Computed values

| Crystal | Space group | Theory | Elastic tensor component C$_{33}$ [GPa] | Elastic tensor component C$_{44}$ [GPa] | ν (Hill average) | Longitudinal wave velocity of the polycrystalline aggregate [km/s] | Polycrystalline shear wave velocity [km/s] | Debye temperature (elastic) [K] | lab value |
|---|---|---|---|---|---|---|---|---|---|
| ZrO2 | P42/nmc | r²SCAN | 309.8 | 29.88 | 0.331 | 6.948 | 3.495 | 519.9 | Poisson's ratio 0.32 (tetragonal, ceramic); ZrO2 (phase not stated): longitudinal speed of sound 7020 m/s (ceramic, sample density 5.70 g/cm3), transverse speed of sound 3660 m/s (ceramic, sample density 5.70 g/cm3) |